Calculated properties

| formula | symmetry | functional | remark | result |
|---|---|---|---|---|
| Ba3GeO4 | Pmn2_1, No. 31 | r2SCANh | - | total spin moment 0.00 μB per formula unit |
| molybdic oxide-II | - | r2SCAN+rVV10 | - | total spin moment per formula unit 0.00 μB |
| Sc5GeTa18S36 | P321 | r2SCAN+rVV10 | - | total spin moment 0.00 μB per formula unit |
| barium manganese telluride (BaMn2Te3) | Cmcm, No. 63 | r2SCAN meta-GGA | - | magnetic moment 0.00 μB per formula unit |
| Ag2PdBr6 | R-3 | r2SCAN+rVV10 | - | total magnetic moment 0.00 μB per formula unit |
| BCsPbSe3 | P2_13, No. 198 | r2SCAN+rVV10 | - | total spin moment 0.00 μB per formula unit |
| AuCu3-type Sn3U | - | r2SCAN meta-GGA | - | magnetic moment 0.00 μB/formula unit |
| lead titanium vanadium sulfide (Pb2TiVS6) | Pmm2, No. 25 | r2SCAN meta-GGA | another spin order may be lower | net moment per formula unit 1.01 μB |
| caustic soda | Pbcm, No. 57 | r2SCAN meta-GGA | - | total magnetic moment 0.00 μB per formula unit |
| intermetallic Nb5Fe | C2/m, No. 12 | r2SCAN+rVV10 | another spin order may be lower | magnetic moment 0.54 μB/formula unit |
| lithium nickel hydride (Li2NiH4) | Cmce, No. 64 | r2SCAN meta-GGA | - | total magnetic moment per formula unit 0.00 μB |
| CoNi3 | P4/mmm | r2SCAN meta-GGA | - | total spin moment 3.82 μB/formula unit |
| vanadium niobium selenide (VNbSe4) | Pmma, No. 51 | BLYP | another spin order may be lower | magnetic moment per formula unit 1.88 μB |
| intermetallic MnFePtNi | P4mm, No. 99 | r2SCAN+rVV10 | another spin order may be lower | magnetic moment 7.84 μB/formula unit |
| Gd3YSc4O12 | Pm | HSE06 hybrid DFT | another spin order may be lower | magnetic moment per formula unit 21.0 μB |
| silver platinum oxide (Ag2PtO2) | P-3m1, No. 164 | r2SCAN meta-GGA | the magnetic order is undecided | total magnetic moment 0.00 μB per formula unit |
| Ba3Sr3Sb2N2 | P63/mmc | r2SCAN meta-GGA | - | magnetic moment 0.00 μB per formula unit |
| intermetallic EuPd2Pt2Ag | Imm2, No. 44 | r2SCAN meta-GGA | another spin order may be lower | magnetic moment 6.79 μB/formula unit |
| manganese gallium aluminum selenide (MnGaAlSe4) | R3m, No. 160 | PBE+D3(BJ) | another spin order may be lower | total magnetic moment per formula unit 4.49 μB |
| lithium cadmium phosphide (LiCdP) | P-3m1, No. 164 | r2SCAN meta-GGA | - | total spin moment 0.00 μB/formula unit |
| A-site-ordered perovskite Cr4Cu3LaO12 | - | r2SCAN+U | - | net moment per formula unit 0.00 μB |
| manganese zinc nitride (Mn2Zn2N) | P4/mmm, No. 123 | DFT-LDA | doubtful; other calculations of this phase find no net moment | total magnetic moment per formula unit 3.94 μB |
| intermetallic Ni3Au | Imm2, No. 44 | DFT-LDA | another spin order may be lower | net magnetic moment 1.53 μB per formula unit |
| neptunium(II) oxide | Fm-3m, No. 225 | MS-PBEl | other calculations of this phase find no net moment | total magnetic moment per formula unit 3.41 μB |